DFT results

Dy2Zn(SO4)2(TeO3)2 (space group P-1) was studied in r²SCAN, where its energy offset between the first and second valence bands equals 0.37 eV.
Within r²SCAN, CaCeN2 (space group I41/amd) is found to have an energy offset between the first and second valence bands of 0.00 eV.
NaAgCaF4 (space group Imma) was studied in r²SCAN, where its energy offset between the first and second valence bands equals 0.01 eV.
Li5BSe4 (space group Pmmn) was studied in r²SCAN, where its energy offset between the first and second valence bands equals 0.00 eV.